Calculated properties

formula, symmetry, system, theory, remark, result
Ti4GaSbN2, P-6m2, -, r2SCAN meta-GGA, -, net magnetic moment μ 0.06 μ_B/atom
KZn2TlSb2, P-3m1, 121Sb Mössbauer spectroscopy, r2SCAN+rVV10, -, Sb IS vs. InSb 0.90 mm/s; Sb quadrupole interaction eQV_zz 1.71 mm/s; electric field gradient Vzz at Sb -3.90 ×10²¹ V/m²; (Vxx − Vyy)/Vzz at the Sb site 0.00
CuReF6, Cc, -, r2SCAN meta-GGA, -, effective valence band density of states (300 K) 3.1e+20 cm^-3; valence-band separation Ev1 − Ev2 within the VBM spin channel 0.00 eV; energy offset to the valence-band maximum of the other spin channel 1.38 eV
TaWCu2, Pm, -, HSE06 hybrid DFT, without LO-TO splitting, highest phonon wavenumber at q = 0 (without LO–TO splitting) 255 1/cm